Computed values

- beta-Ga2O3 (C2/m), S on O's site next to interstitial Ga: HSE06 (remark: shallow levels aren't counted) most negative thermodynamically stable charge state 1 e
- zinc-blende CdTe (F-43m), vacancy of Cd next to a vacancy of Cd: HSE06 (remark: v_Cd–v_Cd can rearrange into a lower defect; shallow levels aren't counted) most negative thermodynamically stable charge state -3 e
- monoclinic indium gallium zinc oxide (P2/m), pair made of antisite Zn on the Ga sublattice and a Ga vacancy, an ordered alloy: HSE06 (remark: Zn_Ga–v_Ga(-4) may not be converged; shallow levels aren't counted) most negative thermodynamically stable charge state -4 e
- Cu2O (Pn-3m), Mg on Cu's site next to interstitial H: HSE06 (remark: the host may rearrange around Mg_Cu–H_i(0); shallow levels aren't counted) most negative thermodynamically stable charge state 0 e